- GaSrSiH (P3m1): HSE06@PBE theoretical energy band gap 0.88 eV
- Hg3Tl2Te2Se2 (C2/c): r2SCAN theoretical energy band gap 1.25 eV